At the hybrid DFT (HSE06) level, a (001) slab of angelellite (Fe₄O₃(AsO₄)₂) (O termination above Fe, from the bulk band edges) shows a surface ionization energy of 7.70 eV.

At the r2SCAN+rVV10 level, orthorhombic Rb₂KLiTe₂ (Ibam) shows a volume of 38.0 Å³ per atom.

At the r2SCAN with HSE06 band edges level, Zn substituting for Sc in trigonal FrSc(SeO₄)₂ (P3̄) (μi fixed by the host's decomposition phases) (remark: further charges may be stable) shows a formation energy with Fermi level at valence band top (charge 0) of 1.51 eV and a formation energy with Fermi level at valence band top (charge -1) of 3.40 eV.

According to DFT (r2SCAN), T2-MgAl₂C₂ (P3̄m1) has an electron mass (in the ab plane) of 0.35 m_e and an electron mass (along c) of 0.47 m_e.

At the DFT (r2SCAN) level, tetragonal Sr₂Cu₃Ga₅ (P4̄m2) shows an elastic constant (C11) of 109 GPa, an elastic constant (C12) of 34.5 GPa, an elastic constant (C13) of 53.4 GPa, an elastic constant (C33) of 106 GPa, an elastic constant (C44) of 28.6 GPa and an elastic constant (C66) of 23.6 GPa.

According to hybrid DFT (HSE06), orthorhombic Na₄Ag₂BiAs (Amm2) has a calculated least direct gap of 1.09 eV, a calculated band gap with spin-orbit coupling of 0.83 eV and a calculated least direct gap with spin-orbit coupling of 0.90 eV.

At the DFT (r2SCAN) level, monoclinic Mg₅ScS₆ (C2/m) shows a density of 2.78 g/cm³.

According to r2SCAN with HSE06 band edges, crystalline V3YN4 on amorphous HfO2 (remark: a learned potential made the glass; doubtful) has a hole barrier of 4.252 eV.

At the DFT (r2SCAN) level, Zr2InN (Cmcm) shows a quadrupole coupling size (N) of 0.167 MHz and a highest NQR line (N) of 0.154 MHz.

At the CAM-B3LYP level, monoclinic Tl₂SnPbS₃ (Cm) (remark: doubtful: it includes the strain energy of another functional's geometry) shows an energy of mixing from Tl2Pb2S3 and Tl2Sn2S3 in the C2/m structure of -1.376 meV/atom.

At the r2SCAN+SOC level, orthorhombic Ca₂InGaO₅ (Cmc2₁) shows a valence spin splitting of 2 meV and a conduction spin splitting of 0.00 meV.

At the DFT (r2SCAN) level, tetragonal Mn₂CoGa₃ (P4/mmm) shows a shear modulus of 69 GPa and a Young's modulus of 172 GPa.

At the DFT (r2SCAN) level, monoclinic GaAlS₃ (Cc) (at T = 600 K) shows a lattice thermal conductivity (a) of 3.8 W/(m K), a lattice thermal conductivity (b) of 3.0 W/(m K) and a lattice thermal conductivity (c) of 4.8 W/(m K).

According to DFT (PBEsol), orthorhombic AuNCO (Cmcm) has a lowest optical phonon at the zone centre (negative if imaginary) of 21.10 cm⁻¹, a mean electronic relative permittivity of 5.454 and a long-wavelength refractive index (mean over directions) of 2.335.

At the hybrid DFT (HSE06) level, Ba3Tm4O9 (R32) (remark: 4f moments left out) shows a net moment of 0.00 μB per atom.

According to DFT (r2SCAN), trigonal TiIr₃Al₂ (P3̄m1) (remark: the magnetic order is undecided) has a net moment of 0.16 μB per atom.

According to DFT (r2SCAN), orthorhombic ZnScGaO₄ (Imma) (at T = 300 K) has a lattice thermal conductivity within one 100 nm grain (a) of 6.5 W/(m K), a lattice thermal conductivity within one 100 nm grain (b) of 7.1 W/(m K) and a lattice thermal conductivity within one 100 nm grain (c) of 6.2 W/(m K).

At the DFT (r2SCAN) level, the (021) surface of Sc3Ni3Al (Cmcm) (no spin) shows a surface energy of 1.60 J/m².

At the DFT (r2SCAN) level, trigonal RhPd (P3m1) shows an energy of formation of 0.06 eV per atom.

According to DFT (r2SCAN), a cubic Pm₄Si₃(332) slab (I4̄3d) has a surface energy of 1.24 J/m².

According to DFT (r2SCAN), monoclinic Ca₂MnV₃O₆ (C2/m) has a gain of the lowest order found, collinear or not, over the try's own of 10.9 meV per magnetic atom, a gain of a non-collinear order with the crystal held of 9.6 meV per magnetic atom, an angle between the nearest spins that lie on no one line of 91 °, a gain of a non-collinear order over the lowest collinear one of 3.0 meV per magnetic atom, a gain of a non-coplanar order over the lowest flat or collinear one of 2.6 meV per magnetic atom and a lead of the lowest order, collinear or not, over parallel spins of 208 meV per magnetic atom.

At the r2SCAN+rVV10 level, monoclinic ordered MnSe₁.₅S₀.₅ (Pm) shows a mean on site force constant (Mn) of 172 N/m, a mean on site force constant (Se) of 111 N/m and a mean on site force constant (S) of 118 N/m.

According to r2SCAN with HSE06 band edges, Li on Sr's site in SrSc2O4 (Pnma) has a zero phonon line (electron capture at charge 0) of 4.50 eV, a relaxation energy (electron capture at charge 0) of 1.06 eV, a mean phonon energy (electron capture at charge 0) of 57 meV, a lower bound on the Huang Rhys factor (electron capture at charge 0) of 18.6, a classical barrier to nonradiative capture (electron capture at charge 0) of 2.80 eV and an emission peak if radiative (electron capture at charge 0) of 3.44 eV.

According to r2SCAN+rVV10, BiAlSe (P21/m) (at 300 K) has a frequency below which heat is carried (50%) of 30 cm-1 and a frequency below which heat is carried (90%) of 145 cm-1.